Simulation summary

Within r²SCAN, Gd2Ni2In in Cmmm is found to have a bulk modulus B of 81 GPa.
Hg2SiTe4 in I-4 was studied in r2SCAN+rVV10, where its bulk modulus B equals 34 GPa.
Within r²SCAN, La3Ni4P4O2 in I4/mmm is found to have a bulk modulus B of 105 GPa.
Within r²SCAN, Ga₄Pd₆Ca in No. 187 is found to have a bulk modulus B of 135 GPa.
HfPd3Zn2 in P4/mmm was studied in MACE-MPA-0 (machine-learned potential), where its bulk modulus B equals 137 GPa.
Rh₄MgCa in No. 216 was studied in r²SCAN, where its bulk modulus B equals 150 GPa.
Experimentally, HgTe (zincblende, F-43m) has a bulk modulus of 43 GPa. cinnabar-type mercury telluride was studied in r2SCAN+rVV10, where its bulk modulus B equals 27 GPa.
AlTi₈C₄ in No. 87 was studied in r²SCAN, where its bulk modulus B equals 154 GPa.
Within r²SCAN, Ca2NiAl4Si2 in I4/mmm is found to have a bulk modulus B of 76 GPa.
Within r²SCAN, Co₂LiSi in No. 225 is found to have a bulk modulus B of 192 GPa.
Nb2BS2 in R-3m was studied in r2SCAN+rVV10, where its bulk modulus B equals 73 GPa.
Within rev-vdW-DF2, GaAlIn₂SSe₃ in No. 6 is found to have a bulk modulus B of 27 GPa.
Within r²SCAN, Bi₆PbO₁₂ in No. 2 is found to have a bulk modulus B of 91 GPa.
Li3Hg3Sn in R3m was studied in r2SCAN+rVV10, where its bulk modulus B equals 41 GPa.
Within r2SCAN+rVV10, silicon tetrachloride (SiCl₄) in No. 14 is found to have a bulk modulus B of 8 GPa.
AsTeS₂ in No. 1 was studied in r2SCAN+rVV10, where its bulk modulus B equals 8 GPa.